Computed values

According to r2SCAN + SOC, p-type conduction in tetragonal YScN2 in P4/mmm (remark: The undoped crystal's own electrons and holes change the coefficient by 10 μV/K or more up to 10¹⁹ per cm³ at 600 K and up to 10¹⁹ at 900 K, and the second set's often at heavier doping and lower temperature too. Those values, of which some even have their sign reversed, hang on the gap, and on giving electrons and holes the same relaxation time. r2SCAN usually makes a gap too narrow. HSE06 gives these bands a gap of 0.97 eV) has a peak relaxation-time-normalized power factor at 300 K with S at least 100 μV K⁻¹ in absolute value of 10 ×10¹⁰ W/(m K² s) and a peak relaxation-time-normalized power factor at 600 K with S at least 100 μV K⁻¹ in absolute value of 35 ×10¹⁰ W/(m K² s).
According to HSE, tetragonal K5LiO2Po in P4/mmm has a theoretical lowest direct band-gap energy E_dir of 1.996 eV.
According to r2SCAN shifted to the HSE06 gap + SOC, monoclinic Pb(SH)Br in C2/m has a theoretical onset–gap separation (E_onset − E_gap) of 0.23 eV, a direct-transition absorption onset at α = 10 × 10⁴ cm⁻¹ of 3.37 eV, an α_direct at λ = 589 nm of 0.00 per μm and a theoretical maximum power conversion efficiency of a 0.5 μm thick solar cell from direct absorption of 6.8 %.
At the r²SCAN level, SnSi3 in C2 shows a D_calc of 3.50 g cm⁻³, an energy above the lowest-energy combination of other phases of 54 meV atom⁻¹, a cohesive energy of 4.26 eV/atom and an electronic DOS g(E_F) of 0.05 per eV per atom.
At the HSE level, a random substitutional alloy of Ag0.75Li0.25TaO3 in R3c shows a theoretical energy gap of 3.71 eV.
According to r2SCAN+rVV10, SiO2-BaO-Nb2O5 glass (molar ratio 54.2:32.8:13) (remark: a learned potential made the glass; this method failed its lab check; its conductivities tend to be low) has a κ_AF(300 K) of 0.534 W/m·K and a thermal diffusivity at 300 K of 0.292 mm²/s.
At the r²SCAN level, tetragonal Zr2NbAu in P4/mmm shows an EFG V_zz (Zr) of 4.05 ×10²¹ V/m², a η_Q(Zr) of 0.00, a Zr quadrupolar coupling magnitude of 17.3 MHz, a highest NQR transition frequency for Zr of 5.18 MHz, an EFG V_zz (Nb) of 9.78 ×10²¹ V/m² and a η_Q(Nb) of 0.00.
According to r2SCAN+U, trigonal cobalt tantalate in P321 has a magnitude of the spin contribution to the cobalt magnetic moment in the presence of SOC of 2.60 Bohr magnetons and a net spin moment μ_S from a spin-orbit calculation of 1.00 μB per formula unit.
According to r²SCAN, tetragonal RbMgAgTe2 in I-4m2 (+1% axial strain in the [001] direction) (remark: doubtful: two programs disagree under PBEsol) has a birefringence (n_e − n_o) of -0.155.
At the r2SCAN+rVV10 with HSE06 band edges level, C(0001) [P6_3/mmc] on top of CsPbF3(110) [Pm-3m] (remark: this method failed a lab check: a barrier's change between two metals on one substrate) shows an E_F − E_v at the interface of 0.52 eV.
At the r²SCAN level, Mg3CdS4 in P-43m (-2.25% uniaxial strain along [001]) (remark: without LO-TO splitting) shows a top zone-centre optical mode of 347 cm-1.
According to PET-OMat-S+D3(BJ) (machine-learned potential), orthorhombic Cu2ZnTiS2Se2 in Fmm2 has a lowest optical phonon frequency at Γ (imaginary shown as negative) of 52.77 cm-1.
According to PET-OMAD-S (machine-learned potential), Sn3Ge4 in R-3m (remark: metallic, and in good metals electrons carry most of the heat; the lattice part leaves out scattering by electrons, so may be too high) has a lowest optical phonon frequency at Γ (imaginary shown as negative) of 22.05 cm-1, an average κ_L at 300 K of 10.46 W/m·K, a basal-plane (⊥ c) lattice thermal conductivity at T = 300 K of 11.78 W/m·K, a κ_L along the c axis at 300 K of 7.813 W/m·K and an average lattice thermal conductivity of the isotopically pure crystal at 300 K of 11.03 W/m·K.
According to r²SCAN, LaNi2RuGa4 in R-3m (remark: metallic, and in good metals electrons carry most of the heat) has a Pugh's ratio B/G of 1.89, a longitudinal sound velocity of 4.91 km s⁻¹, a shear sound velocity of 2.73 km s⁻¹, a Debye velocity of 3.04 km s⁻¹, a T_D of 356 K and a κ_L,min of 0.89 W/m·K.
According to HSE, monoclinic CoNiCu5 in Cm has a net magnetic moment μ of 0.29 Bohr magnetons per atom.
According to MS2, rhombohedral Pb3CdS2Se2 in R3m has a reciprocal of the direction-averaged inverse hole effective mass of 0.305 mₑ.
According to r2SCAN+U, triclinic Mn3Cr2Sn(PO4)6 in P1 has an occupation n_5p per Sn atom of 0.9, a Sn 5p-band center vs. VBM (occupied states) of -7.51 eV, an occupation n_3p per P atom of 1.0, a P 3p-band center vs. VBM (occupied states) of -6.84 eV, an occupation n_2p per O atom of 5.1 and an O 2p-band center vs. VBM (occupied states) of -4.68 eV.
At the r2SCAN+rVV10 level, two-layer Ta2CS2 (remark: this method failed a lab check: work of separation) shows a work of adhesion of 0.389 J/m2.
At the r²SCAN level, tetragonal SrPd2GaAl in P4/nmm shows a G-modulus of 23.3 GPa, a Young's modulus E of 64.1 GPa, a Poisson ratio (ν) of 0.38, a D_calc of 6.59 g cm⁻³, an incompressibility K of 85.9 GPa and a universal elastic anisotropy (A_U) of 1.1.
At the r²SCAN level, tetragonal Zr5Ag in P4/mmm shows a G-modulus of 39.8 GPa, a Young's modulus E of 105 GPa, a Poisson ratio (ν) of 0.32, a D_calc of 7.02 g cm⁻³, an incompressibility K of 95.5 GPa and a universal elastic anisotropy (A_U) of 1.1.
According to vdW-DF2, orthorhombic perovskite neodymium scandate has a stiffness matrix element C33 of 260 GPa, a stiffness matrix element C44 of 81.8 GPa and a stiffness matrix element C66 of 95.7 GPa.
At the HSE level, carbon at the gallium position adjacent to cadmium at the gallium position in wurtzite gallium nitride in P6_3mc shows a magnetic moment (q = +1) of 1 Bohr magnetons and a magnetic moment (q = 0) of 0 Bohr magnetons.
According to HSE06+D3, zinc-blende Ge0.5Si0.5 in F-43m has a theoretical energy gap of 1.05 eV. Experimentally, Ge0.5Si0.5 (alloy, amorphous) has an optical gap of 1.43 eV (film, hydrogenated a-Si,Ge:H, about 50 at.% Ge, magnetron sputtered, Tauc plot).
According to HSE, Hf substituting for Ti in Ti2Ni3Si4 in P21/c (1 in 8) has a substitutional energy of -0.15 eV.